Calculated properties

Within r2SCAN, Y₃NiZn₃Ge₂ (yttrium nickel zinc germanide) in #189 is found to have a calculated band gap of 0.00 eV. InAlMo₂O₈ (indium aluminum molybdenum oxide) in #164 (under biaxial strain of +1% in the (0001) plane) was studied in r2SCAN, where its calculated smallest direct gap equals 3.344 eV. intermetallic ZrTiMn in #74 was studied in r2SCAN, where its states at the Fermi level equals 0.99 per eV per atom. Within r2SCAN+rVV10 shifted to the HSE06 gap, CsPH₂ in #44 is found to have an onset of direct absorption at 1 per μm of 2.96 eV, a calculated onset above band gap of 0.21 eV, an onset of direct absorption at 10 per μm of 4.19 eV, a direct absorption at 589 nm of 0.00 per μm and an efficiency of an ideal solar cell 0.5 μm thick by direct absorption of 4.5 %. intermetallic YScZn in #107 was studied in r2SCAN, where its mean Bader charge (Y) equals 0.95 e, its mean Bader charge (Sc) equals 0.83 e and its mean Bader charge (Zn) equals -1.74 e. I at the Te position (ITe) in InSiTe₃ in #162 (under the most favorable growth conditions for the defect) was studied in r2SCAN+rVV10 with HSE06 band edges (remark: further charges may be stable), where its formation energy with Fermi level at valence band top (charge +1) equals 0.20 eV and its formation energy with Fermi level at valence band top (charge 0) equals 1.14 eV. Rb2BaMgF6 in P21/c was studied in r2SCAN, where its mean Bader basin volume (Rb) equals 25.8 Å³, its mean Bader basin volume (Ba) equals 23.8 Å³, its mean Bader basin volume (Mg) equals 4.5 Å³ and its mean Bader basin volume (F) equals 16.6 Å³. Y5Pd2Ag in I4/mcm was studied in r2SCAN, where its states at the Fermi level equals 0.90 per eV per atom.